Calculated properties

## cristobalite-type phosphorus oxynitride (#24)
r2SCAN meta-GGA results
theoretical density: 2.72 g/cm3
E_compound − E_competing phases: -56 meV atom⁻¹
cohesion energy: 4.96 eV per atom

## C28P10OCl6 (#1), without spin polarization
r2SCAN+rVV10 results
theoretical density: 2.14 g/cm3
cohesion energy: 6.02 eV per atom